Simulation summary

1. pyrochlore La₂Sn₂O₇, under uniaxial strain of +3% in the [110] direction: HSE computed minimum vertical band gap 4.261 eV, strain-induced change in total energy 8.190 meV per atom, σ (uniaxial, tension positive) 6.337 GPa [expt.: unstrained La2Sn2O7 (pyrochlore, Fd-3m): band gap 4.5 eV]
2. Co₅Zn₂AlB₂ in P4/mbm: r²SCAN imaginary dielectric function ε_2 (interband only) at 3 eV 9.5, imaginary dielectric function ε_2 (interband only) at 5 eV 9.0